| Crystal | Space group | Method | Remark | Net moment [μB/formula unit] |
|---|---|---|---|---|
| Nb8C7 | Fm-3m | DFT (r2SCAN) | - | 0.00 |
| BaMn2Sb2 | I4/mmm, #139 | DFT (PBE) | in its own antiferromagnetic order | 0.00 |
| Cu2GaAlSe4 | I-4, #82 | DFT (r2SCAN) | - | 0.00 |
| Mn2FeSn3 | Cmmm, #65 | DFT (r2SCAN) | - | 0.00 |
| Co3AlB2 | P6422 | DFT (PBE) | another spin order may be lower | 0.68 |
| Hf4Te3 | I4/mmm | r²SCAN+rVV10 | - | 0.00 |
| Ba4Mo8N17 | P312, #149 | DFT (PBEsol) | - | 0.00 |
| Li2Cu2O3 | I4/mmm | DFT (r2SCAN) | - | 0.00 |
| VMn2Sn | P4/mmm, #123 | DFT-LDA | doubtful; another spin order may be lower | 2.30 |
| monoclinic Ba2MgSi2O7 | - | r²SCAN+rVV10 | - | 0.00 |
| Rb4RuO4 | C2/m, #12 | mBEEF | other calculations of this phase find no net moment | 2.00 |
| Mg3Zn12SiSe16 | I-4m2 | r²SCANh | - | 0.00 |
| Pt4AlSi | R-3m, #166 | DFT (r2SCAN) | - | 0.00 |
| AlCrO3 | C2/c, #15 | r²SCAN+U | - | 0.00 |
| Mn3Sn2Al | Cmmm | PBEsol+SOC | not the ground state | 9.38 |
| Li4YbAs2 | R-3m | DFT (PBEsol) | the magnetic order is undecided | 0.08 |
| Cs2ZnCl2F2 | I4/mmm, #139 | r²SCAN+rVV10 | - | 0.00 |
| CoFe | R-3m, #166 | RPBE | - | 4.16 |
| KNa2AuH5 | I4/mcm, #140 | DFT (r2SCAN) | - | 0.00 |
| Sc2Zn2Al | Cmmm, #65 | DFT (r2SCAN) | - | 0.00 |
| TiRh3H | Pm-3m | DFT (r2SCAN) | - | 0.00 |
| Sc3SiC | Pm-3m, #221 | DFT (r2SCAN) | - | 0.00 |
| NiCo4 | I4/mmm, #139 | MS0 | another spin order may be lower | 7.65 |
| Cu2Be2GeO5 | P2/c, #13 | DFT (r2SCAN) | - | 0.00 |
| MnZn6 | R-3m, #166 | DFT (r2SCAN) | - | 0.00 |
| ZrWS5 | Cmcm | r²SCAN+rVV10 | - | 0.00 |
| Mn2CoGe | P4/mmm | PBEsol+SOC | - | 5.15 |
| Gd3NiAlS7 | P6_3, #173 | DFT (r2SCAN) | - | 0.00 |
| MgAl2SnAs4 | I-4 | DFT (r2SCAN) | - | 0.00 |
| C15 NbCo2 | Fd-3m | DFT (PBE) | - | 0.00 |
| PbBiO2I | I4mm, #107 | hybrid DFT (HSE06) | - | 0.00 |
| Li2CoGeO4 | Pc, #7 | r²SCAN+U | - | 0.00 |